Simulation summary

ordered Sn0.5Si0.5O2 [#82], -3.6% [100] uniaxial strain, lateral dimensions fixed; hybrid DFT (HSE06) (remark: doubtful: the run may have ended in a false, metastable or unconverged electronic or spin state); σ (uniaxial, tension positive): -2.001 GPa